Simulation summary

DFT (r2SCAN) gives monoclinic Ag6Mg5Y (P2/m) an energy above the ground-state hull of 29 meV per atom, a cohesion energy of 2.70 eV per atom, an electronic density of states at the Fermi level N(EF) of 0.36 per eV per atom, a bare Sommerfeld coefficient of 10.1 mJ/(mol K²) and a mass per unit volume of 6.18 g/cm3.